Calculated properties

SmCrTeO6 (P-31c), at 600 K
functional: r2SCAN+U
single-grain lattice thermal conductivity κl (a axis, 100 nm grain): 4.0 W/mK
lattice thermal conductivity along the b axis within a single 100 nm grain: 4.0 W/mK
single-grain lattice thermal conductivity κl (c axis, 100 nm grain): 3.1 W/mK

InP4N7 (#31), at 300 K
functional: DFT (r2SCAN)
single-grain lattice thermal conductivity κl (a axis, 100 nm grain): 4.1 W/mK
lattice thermal conductivity along the b axis within a single 100 nm grain: 7.0 W/mK
single-grain lattice thermal conductivity κl (c axis, 100 nm grain): 6.4 W/mK

Sr3Si2P4 (#15), at 300 K
functional: r2SCAN+rVV10
single-grain lattice thermal conductivity κl (a axis, 100 nm grain): 2.4 W/mK
lattice thermal conductivity along the b axis within a single 100 nm grain: 1.9 W/mK
single-grain lattice thermal conductivity κl (c axis, 100 nm grain): 2.0 W/mK

MnZrSe4 (#12), at 600 K
functional: r2SCAN+rVV10
remark: metallic, and in good metals electrons carry most of the heat; the lattice part leaves out scattering by electrons, so may be too high
single-grain lattice thermal conductivity κl (a axis, 100 nm grain): 0.69 W/mK
lattice thermal conductivity along the b axis within a single 100 nm grain: 2.7 W/mK
single-grain lattice thermal conductivity κl (c axis, 100 nm grain): 1.6 W/mK